Tl<sub>12</sub>As (Im-3) / r2SCAN meta-GGA / cell volume 784.4 Å³ / number of atoms in the cell 26